- Be3Mo on amorphous Al2O3: r2SCAN with HSE06 band edges (remark: a learned potential made the glass; doubtful) p-type Schottky barrier 4.555 eV